Calculated properties

According to PBEsol, Fe3RuCo2Ni2 (space group Fmm2) has a mean Fe–neighbor distance (12 nearest neighbors) of 2.490 Å.